Simulation summary

[DFT-r2SCAN] Ba₂AgIn₃Al₄ [P-4m2]: Ba 5d partial density of states at the Fermi level per eV per Ba atom = 0.37, Ag 4d partial density of states at the Fermi level per eV per Ag atom = 0.067, In 5s partial density of states at the Fermi level per eV per In atom = 0.015, In 5p partial density of states at the Fermi level per eV per In atom = 0.24, Al 3p partial density of states at the Fermi level per eV per Al atom = 0.34
[DFT-r2SCAN] Zr₈Pd₃Cu [P4/mmm]: Zr 4d partial density of states at the Fermi level per eV per Zr atom = 0.66, Pd 4d partial density of states at the Fermi level per eV per Pd atom = 0.25, Cu 3d partial density of states at the Fermi level per eV per Cu atom = 0.11
[DFT-r2SCAN] TiNi4Rh [F-43m]: Ti 3d partial density of states at the Fermi level per eV per Ti atom = 0.62, Ni 3d partial density of states at the Fermi level per eV per Ni atom = 0.82, Rh 4d partial density of states at the Fermi level per eV per Rh atom = 0.90
[DFT-r2SCAN] hcp rhodium [P6₃/mmc]: Rh 4d partial density of states at the Fermi level per eV per Rh atom = 1.52
[DFT-r2SCAN] Ca₆PdGe₂ [P-62m]: Ca 3d partial density of states at the Fermi level per eV per Ca atom = 0.50, Pd 4d partial density of states at the Fermi level per eV per Pd atom = 0.024, Ge 4s partial density of states at the Fermi level per eV per Ge atom = 0.013, Ge 4p partial density of states at the Fermi level per eV per Ge atom = 1.23
[DFT-r2SCAN] LiRh₂Ge [Fm-3m]: Rh 4d partial density of states at the Fermi level per eV per Rh atom = 0.36, Ge 4s partial density of states at the Fermi level per eV per Ge atom = 0.028, Ge 4p partial density of states at the Fermi level per eV per Ge atom = 0.15
[DFT-r2SCAN] CeCoSi₂ [Cmcm]: Ce 5d partial density of states at the Fermi level per eV per Ce atom = 0.47, Ce 4f partial density of states at the Fermi level per eV per Ce atom = 1.59, Co 3d partial density of states at the Fermi level per eV per Co atom = 0.59, Si 3p partial density of states at the Fermi level per eV per Si atom = 0.19
[DFT-r2SCAN] Mg₃RhZn [Pmmn]: Rh 4d partial density of states at the Fermi level per eV per Rh atom = 0.38, Zn 3d partial density of states at the Fermi level per eV per Zn atom = 0.008
[DFT-r2SCAN] ScNi₃ [Pm-3m]: Sc 3d partial density of states at the Fermi level per eV per Sc atom = 0.17, Ni 3d partial density of states at the Fermi level per eV per Ni atom = 0.81
[r2SCAN+rVV10] K₃Tl₄I₈ [C2/m]: Tl 6s partial density of states at the Fermi level per eV per Tl atom = 0.15, Tl 6p partial density of states at the Fermi level per eV per Tl atom = 0.002, I 5p partial density of states at the Fermi level per eV per I atom = 0.17
[DFT-r2SCAN] CaPa₂F₁₁ [Ibam]: Ca 3d partial density of states at the Fermi level per eV per Ca atom = 0.001, Pa 6d partial density of states at the Fermi level per eV per Pa atom = 0.018, Pa 5f partial density of states at the Fermi level per eV per Pa atom = 3.83, F 2p partial density of states at the Fermi level per eV per F atom = 0.012
[DFT-r2SCAN] Co₂GeAs [P2₁/c]: Co 3d partial density of states at the Fermi level per eV per Co atom = 0.29, Ge 4s partial density of states at the Fermi level per eV per Ge atom = 0.015, Ge 4p partial density of states at the Fermi level per eV per Ge atom = 0.082, As 4s partial density of states at the Fermi level per eV per As atom = 0.017, As 4p partial density of states at the Fermi level per eV per As atom = 0.085
[DFT-r2SCAN] Ag₃ZnAl₂ [Imma]: Ag 4d partial density of states at the Fermi level per eV per Ag atom = 0.064, Zn 3d partial density of states at the Fermi level per eV per Zn atom = 0.005, Al 3p partial density of states at the Fermi level per eV per Al atom = 0.31
[DFT-r2SCAN] AgPd₂Se₄ [Fd-3m]: Ag 4d partial density of states at the Fermi level per eV per Ag atom = 0.087, Pd 4d partial density of states at the Fermi level per eV per Pd atom = 0.60, Se 4p partial density of states at the Fermi level per eV per Se atom = 0.53
[DFT-r2SCAN] Y₃HfAl₈ [P3m1]: Y 4d partial density of states at the Fermi level per eV per Y atom = 0.76, Hf 5d partial density of states at the Fermi level per eV per Hf atom = 0.99, Al 3p partial density of states at the Fermi level per eV per Al atom = 0.18
[DFT-r2SCAN] Ti₆IrAl [Amm2]: Ti 3d partial density of states at the Fermi level per eV per Ti atom = 0.51, Ir 5d partial density of states at the Fermi level per eV per Ir atom = 0.18, Al 3p partial density of states at the Fermi level per eV per Al atom = 0.26
[DFT-r2SCAN] MgNiPtIn [F-43m]: Ni 3d partial density of states at the Fermi level per eV per Ni atom = 0.81, Pt 5d partial density of states at the Fermi level per eV per Pt atom = 0.31, In 5s partial density of states at the Fermi level per eV per In atom = 0.074, In 5p partial density of states at the Fermi level per eV per In atom = 0.43
[DFT-r2SCAN] La₆CS₅ [C2/m]: La 5d partial density of states at the Fermi level per eV per La atom = 0.62, La 4f partial density of states at the Fermi level per eV per La atom = 0.12, C 2p partial density of states at the Fermi level per eV per C atom = 0.087, S 3p partial density of states at the Fermi level per eV per S atom = 0.052
[DFT-r2SCAN] Hf₁₀VSb₅ [I422]: Hf 5d partial density of states at the Fermi level per eV per Hf atom = 0.82, V 3d partial density of states at the Fermi level per eV per V atom = 1.06, Sb 5s partial density of states at the Fermi level per eV per Sb atom = 0.013, Sb 5p partial density of states at the Fermi level per eV per Sb atom = 0.091